monoclinic LiInI4 (lithium tetraiodoindate) (space group P2_1/c, No. 14) by r2SCAN+rVV10 -> elastic tensor component C11 29.3 GPa, elastic tensor component C12 5.7 GPa, elastic tensor component C13 8.1 GPa, elastic tensor component C22 17.6 GPa, elastic tensor component C23 6.6 GPa, elastic tensor component C33 21.2 GPa